First-principles data

crystal  symmetry  system  method  remark  result
Sc₂I₂Br  C2/m  -  r2SCAN+rVV10  -  electron density-of-states effective mass 2.6 m₀; effective density of states in the conduction band at room temperature 1e+20 cm^-3; energy separation between the two lowest conduction bands 0.20 eV; valence-band hole effective mass 3.5 m₀; valence-band density-of-states effective mass 3.2 m₀; VB effective density of states at room temperature 1.4e+20 cm^-3
Pd₇Sb₃  C2/m  -  DFT-r2SCAN  -  Fermi-level density of states g(E_F) in the presence of SOC 0.44 per eV per atom
CaMg₄S₅  C2/m  600 K  DFT-r2SCAN  -  frequency at which the normalised accumulated lattice thermal conductivity for 100 nm crystallites reaches 50% 116 cm⁻¹; frequency at which the normalised accumulated lattice thermal conductivity for 100 nm crystallites reaches 90% 256 cm⁻¹
TiAg₂Al (110) surface  P4/mmm  8.4 Å thick layer  DFT-HSE06  doubtful: it includes the strain energy of another functional's geometry  surface formation energy 1.21 J m⁻²
Ca4ZrNb3N8  R-3m  -  DFT-r2SCAN  -  average volume per atom 12.4 Å^3/atom
V₁₀Ge₆B  P-31m  -  DFT-r2SCAN  -  formation enthalpy -0.47 eV per atom
Y₃AgZn₈  R3m  -  DFT-r2SCAN  -  d_NN(Zn–Zn) 2.65 Å; distance between the nearest yttrium and zinc atoms 3.05 Å; distance between the nearest silver and zinc atoms 3.11 Å
SrAlSi  P-6m2  -  DFT-r2SCAN  -  vibrational free energy at 50 K 37 meV/atom; vibrational free energy at 100 K 33 meV/atom; vibrational free energy at 200 K 15 meV/atom; vibrational free energy at 298 K -12 meV/atom; vibrational free energy at 600 K -139 meV/atom; vibrational free energy at 1000 K -366 meV/atom
Sr₂AlVO₅  Ima2  -  DFT-HSE06  -  highest V on-site moment magnitude within atom-centered spheres 1.51 Bohr magnetons
Te₂SeO₇  Pmn2₁  -  DFT-HSE06  -  calculated E_g 4.55 eV
C₄H₂ClN₃O₂  Pna2₁  -  r2SCAN+rVV10  -  effective hole mass along the crystallographic c axis 3.7 m₀; hole effective mass along a 13 m₀
Ca₂AgAu₄Sn₃  P-4m2  -  DFT-r2SCAN  -  optical dielectric constant (real part, 633 nm) -4.6; imaginary dielectric function ε_2(633 nm) 16
Bi₂O₂(SeO₄)  Ccce  Hᵢ, μ_i fixed by the host's decomposition phases  r2SCAN with HSE06 band edges  -  charge-state +1 formation energy (E_F at the VB maximum) -1.00 eV; charge-state -1 formation energy (E_F at the VB maximum) 3.63 eV
diamond cubic Si  Fd-3m  Al on Si's site next to N on Si's site  DFT-HSE06  -  magnetic moment (q = 0) 0 Bohr magnetons; magnetic moment (q = -1) 1 Bohr magnetons
CuNb₂O₆ (copper(II) niobate)  P-1  -  PBEsol+SOC  not the ground state  net magnetic moment μ 0.11 μB per atom
TaCu  Pmmn  -  DFT-r2SCAN  -  wavelength of the reflectance dip 520 nm; reflectance at the dip 52 %
YMgAu4  C2/m  -  DFT-r2SCAN  -  yttrium electric field gradient (V_zz) 1.69 ×10²¹ V/m²; η of the EFG at Y 0.39; magnesium electric field gradient (V_zz) -0.28 ×10²¹ V/m²; η of the EFG at Mg 0.25; magnitude of the Mg quadrupole coupling constant 1.33 MHz; max. NQR freq. (Mg) 0.393 MHz
TiNb₂Sb  Ama2  -  DFT-r2SCAN  -  reflectivity (450 nm) 54 %; reflectivity (550 nm) 57 %; reflectivity (633 nm) 57 %; reflectivity (650 nm) 57 %
YScS  P3m1  -  DFT-HSE06  -  calculated E_g 0.00 eV
a-Lu₂Ti₂O₇ on a gallium nitride substrate  -  -  DFT-r2SCAN  a learned potential made the glass  dielectric film density 6.526 g/cm3; optical permittivity of the dielectric 4.259
Sr₃CaMn₂O₅S₂  I-4m2  300 K  DFT-r2SCAN  -  phonon thermal conductivity in the a direction inside one 100 nm grain 4.0 W/mK; κ_L ∥ b (within one 100 nm grain) 4.0 W/mK; lattice thermal conductivity along the c axis within a single 100 nm grain 0.92 W/mK
Mn₂O(PO₄)  C2/c  -  r2SCAN+U shifted to the HSE06 gap  -  refractive index extrapolated to infinite wavelength 2.05; electronic dielectric constant 4.20; index of refraction at 589 nm 2.71; long-wavelength Δn 0.515; birefringence at 589 nm 1.756; threshold energy for direct absorption of 1 per micrometer 1.90 eV
YbIrIn₅ (112) surface  P4/mmm  top layer 2 In, then YbIrIn  DFT-r2SCAN  -  work function 4.12 eV
Nb₃Sb₂Te₅  I-43m  300 K  DFT-r2SCAN  -  frequency at which the normalised accumulated lattice thermal conductivity for 100 nm crystallites reaches 50% 65 cm⁻¹; frequency at which the normalised accumulated lattice thermal conductivity for 100 nm crystallites reaches 90% 120 cm⁻¹